PBE0@PBE run on rutile MgF2 (P4_2/mnm) finished: calculated band gap = 10.14 eV [observed: band gap 12.2 eV]